Calculated properties

orthorhombic Nb<sub>2</sub>RhGa (Pmmm); DFT (PBEsol); conventional cell volume (Z = 1) 61.97 Å³
orthorhombic Tb<sub>6</sub>IrGa (I222); DFT (r2SCAN); unit-cell volume (32 atoms) 865.0 Å³
monoclinic Zr<sub>5</sub>NbB<sub>3</sub>C<sub>2</sub> (C2/m); DFT (r2SCAN); volume of the conventional unit cell 324.5 Å³; number of atoms in the cell 22
tetragonal NaAgLi<sub>2</sub>S<sub>2</sub> (P-4m2); LAK; volume of the conventional unit cell (Z = 1) 114.5 Å³; volume per atom 19.08 Å³
rhombohedral CsSnI<sub>3</sub> (R-3m); BLYP+D3; cell volume (hexagonal axes, Z = 3) 737.3 Å³
hexagonal CdBr<sub>2</sub> (P6<sub>3</sub>mc); HSE06+D3; conventional cell volume 168.1 Å³; number of formula units Z 2
monoclinic CaMgFe<sub>4</sub>O<sub>6</sub> (C2/m); DFT (PBEsol); cell volume 241.9 Å³; number of atoms in the cell 24; volume per atom 10.08 Å³
hexagonal ScAl<sub>2</sub> (P6/mmm); DFT (PBEsol); unit-cell volume 53.94 Å³; number of formula units Z 1
hexagonal CaPdTe (P6<sub>3</sub>mc); DFT (PBE); cell volume (Z = 2) 146.3 Å³
tetragonal Cs<sub>2</sub>OsO<sub>4</sub> (I-42d); DFT (r2SCAN); unit cell volume (Z = 4) 752.4 Å³
4H-Ag; EAM (force field); unit cell volume (4 atoms) 68.41 Å³
monoclinic ZrTiO<sub>4</sub> (C2); SevenNet-l3i5+D3(BJ) (machine-learned potential); unit cell volume (12 atoms) 158.0 Å³